DFT results

crystal; symmetry; method; bulk modulus K [GPa]
hexagonal In6Pd3Ba2; #189; r2SCAN; 56